Simulation summary

PbEuTe2 (space group P4/mmm) by r²SCAN+rVV10 => electron effective mass 0.27 m_e
RbTlCoBr4 (space group P21/m) by r²SCAN+U+rVV10 => electron effective mass 10.00 m_e
Ag3ScAs2O8 (space group C2/m, monoclinic) by v2-sregTM => electron effective mass 0.37 m_e
ZrHfSeO5 (space group Pm, monoclinic) by r²SCAN+rVV10 => electron effective mass 0.55 m_e
TcK3Rb2O6 (space group C2/m, monoclinic) by r2SCAN meta-GGA => electron effective mass 2.20 m_e
RhAlCdS4 (space group P4_122, tetragonal) by r2SCAN meta-GGA => electron effective mass 0.94 m_e
Ga2BaO4 (space group Ama2, orthorhombic) by r²SCAN+D4 => electron effective mass 0.39 m_e
Bi2Ca2O7 (space group C2/m, monoclinic) by DFT-LDA => electron effective mass 0.37 m_e
LiCsS (space group P4/nmm, tetragonal) by GGA-PBEsol (remark: doubtful) => electron effective mass 0.63 m_e
V2K3Br2F5 (space group I4/mmm, tetragonal) by r²SCAN+U => electron effective mass 1.30 m_e
SrBaO4 (space group Pmmm, orthorhombic), superlattice with a 1 + 1 repeat by r2SCAN meta-GGA (remark: doubtful) => electron effective mass 0.74 m_e
GaPbBO4 (space group Pnma, orthorhombic) by GGA-PBEsol => electron effective mass 0.69 m_e